Compound & Symmetry & Functional & Result \\
\hline
C14H13O5P & P-1 & r²SCAN+rVV10 & energy above hull 148 meV/atom; cohesive energy 5.16 eV/atom; density 1.54 g/cm³ \\
Cr2CsO8Th & P-1 & r²SCAN+U & energy above hull 82 meV/atom; density 3.96 g/cm³; formation energy with spin-orbit coupling -2.424 eV/atom \\